{"compound": "CrBiO4", "space_group": "No. 15", "method": "mBEEF", "density of states within about 0.4 eV of the Fermi level [states/eV per atom]": 0.280, "spin polarisation near the Fermi level [%]": 99.99, "largest spin moment on one atom [μB]": 1.056}
{"compound": "PdPt2NiSiGe", "space_group": "No. 156", "system": "4/4 SL", "method": "DFT-PBEsol", "density of states within about 0.4 eV of the Fermi level [states/eV per atom]": 0.341}
{"compound": "Co5Pt3Ni6", "space_group": "P3m1", "system": "Al substituting for Ni (site 5 of 6), 4.17% Al", "method": "r2SCAN+rVV10", "density of states within about 0.4 eV of the Fermi level [states/eV per atom]": 0.982, "spin polarisation near the Fermi level [%]": -68.04, "net spin moment of the cell [μB]": 58.47, "largest spin moment on one atom [μB]": 2.114}
{"compound": "V5RhSi2", "space_group": "No. 115", "method": "DFT-PBEsol", "density of states within about 0.4 eV of the Fermi level [states/eV per atom]": 0.673}